I23 Bi12GeO20(100) on F-43m GaN(100) / r²SCAN+rVV10 with HSE06 band edges / ΔE_v (film relative to the substrate): -0.413 eV
I41/amd LuVO4(100) on Cmc21 Ag2GeS3(100) / r²SCAN+rVV10 with HSE06 band edges / ΔE_v (film relative to the substrate): -2.67 eV / ΔE_c (film relative to the substrate): 0.134 eV
C2/m Al2O3(100) grown on Pbca PdSe2(001) / r²SCAN+rVV10 with HSE06 band edges / ΔE_v (film relative to the substrate): -2.63 eV
P-31m PbSb2O6(10-12) grown on Pm-3m SrTiO3(100) / r²SCAN+rVV10 with HSE06 band edges / ΔE_v (film relative to the substrate): 0.240 eV / ΔE_c (film relative to the substrate): 0.119 eV